Within r2SCAN+rVV10, orthorhombic KGe2N3 (#36) is found to have a formation energy per atom of -0.34 eV atom⁻¹.

rhombohedral RbLaSeS (#160) was studied in r2SCAN+rVV10, where its magnitude of CQ(S) equals 0.263 MHz and its highest ν_NQR(S) equals 0.131 MHz.

stannite Cu2HgGeTe4 was studied in r2SCAN+rVV10, where its plasma frequency ωp equals 0.51 eV, its √⟨v_F²⟩ equals 3.14 ×10⁵ m/s, its interconnect figure of merit ρλ equals 685 ×10⁻¹⁶ Ω m², its smallest intraband plasma frequency equals 0.47 eV, its maximum Drude plasma frequency equals 0.54 eV and its ρ × λ (best axis) equals 650 ×10⁻¹⁶ Ω m².

Within r²SCAN, cubic MoZn3 (#221) is found to have a B0 of 154 GPa.